DFT results

We ran HSE on Cs2Pa3UO12 (space group R-3m) and found that its theoretical energy gap for one spin direction is 4.09 eV.